DFT results

[r2SCAN+rVV10] LiAgF4 [C2/c, #15]: volume of the unit cell (48 atoms) = 557.8 Å³
[PBEsol] CsNa3O2 [C2/m, #12]: volume of the unit cell = 462.8 Å³, number of atoms in the cell = 24
[PBEsol] NbMoCo3Al3 [Pmm2, #25]: volume of the unit cell (8 atoms) = 105.9 Å³, volume per atom = 13.24 Å³
[PBE+D3(BJ)] NbSSe [R3m, #160]: volume of the unit cell (hexagonal axes, Z = 3) = 177.9 Å³, volume per atom = 19.76 Å³
[r2SCAN+rVV10] BaSrPt2 [Pmmn]: volume of the unit cell = 439.2 Å³, number of atoms in the cell = 16
[r²SCAN] La2Au5Ge3 [Ibam]: volume of the unit cell = 851.2 Å³, number of formula units Z = 4
[rVV10] GeBi4Te7 [P-3m1, #164]: volume of the unit cell = 417.3 Å³, number of formula units Z = 1
[PBEsol] CdAl4P4Te [R3m, #160]: volume of the unit cell (hexagonal axes) = 677.1 Å³, number of formula units Z = 3
[r2SCAN+rVV10] W2Re3O2N8H5 [Cm, #8]: volume of the unit cell = 364.4 Å³, number of formula units Z = 2
[MACE-MPA-0 (machine-learned potential)] MgZnSiO4 [Imma, #74]: volume of the unit cell (Z = 4) = 278.5 Å³
[r²SCAN] Cs3CuTiSe4 [P2/c]: volume of the unit cell = 689.0 Å³, number of formula units Z = 2
[PBE] Cs2PbO3 [Cmc21, #36]: volume of the unit cell = 568.1 Å³, number of formula units Z = 4, volume per atom = 23.67 Å³
[BEEF-vdW] ZrTi2CuIn2 [I4/mmm, #139]: volume of the unit cell = 452.1 Å³, number of atoms in the cell = 24
[MACE-MPA-0 (machine-learned potential)] HgZnS2 [Cm]: volume of the unit cell = 373.6 Å³, number of atoms in the cell = 16
[PBE+D3(BJ)] Hf2SeTe3 [P3m1]: volume of the unit cell (6 atoms) = 165.0 Å³
[r2SCAN+U] VSiO3 [Cmcm, #63]: volume of the unit cell (Z = 4) = 193.0 Å³
[SevenNet-0 (machine-learned potential)] CoPt3 [R-3m, #166]: volume of the unit cell (hexagonal axes, Z = 3) = 176.1 Å³, volume per atom = 14.67 Å³
[r2SCAN+D3(BJ)] C6H12 [P21/c, #14]: volume of the unit cell (Z = 4) = 533.2 Å³
[PBE] SnZn2O3 [C2]: volume of the unit cell (24 atoms) = 351.1 Å³
[r²SCAN] LiIn2AlCl6 [Fm-3m]: volume of the unit cell = 927.4 Å³, number of formula units Z = 4, volume per atom = 23.19 Å³
[r²SCAN] Sr4CaAu2O8 [I4/mmm, #139]: volume of the unit cell (30 atoms) = 438.9 Å³
[HSE06] SrMgIn2 [Fm-3m, #225]: volume of the unit cell (Z = 4) = 443.1 Å³
[r²SCAN] LaPd6Si3 [Pmma, #51]: volume of the unit cell = 328.8 Å³, number of atoms in the cell = 20
[SCAN] NaAlPb2O6 [R3, #146]: volume of the unit cell (hexagonal axes, 30 atoms) = 364.5 Å³, volume per atom = 12.15 Å³
[LAK] Ba3PtN [Pm-3m, #221]: volume of the unit cell (Z = 1) = 163.3 Å³, volume per atom = 32.66 Å³
[r2SCAN+rVV10] Au2Sb2TeSe [P-1, #2]: volume of the unit cell = 312.0 Å³, number of atoms in the cell = 12, volume per atom = 26.00 Å³
[LDA] stolzite (PbWO4): volume of the unit cell = 340.1 Å³, number of atoms in the cell = 24
[PET-OMat-S (machine-learned potential)] Y4Ni8AlGaGe6 [I-42m, #121]: volume of the unit cell = 641.1 Å³, number of formula units Z = 2, volume per atom = 16.03 Å³
[TM] L12-ordered Fe3Pt: volume of the unit cell (Z = 1) = 50.45 Å³
[rev-vdW-DF2] GeSb2Te4 [R3m, #160]: volume of the unit cell (hexagonal axes) = 654.7 Å³, number of atoms in the cell = 21
[HISS] Li2ZnGeTe4 [I-4]: volume of the unit cell (Z = 2) = 473.5 Å³
[HSE06] Cu3ScS3 [R-3, #148]: volume of the unit cell (hexagonal axes, Z = 6) = 695.9 Å³, volume per atom = 16.57 Å³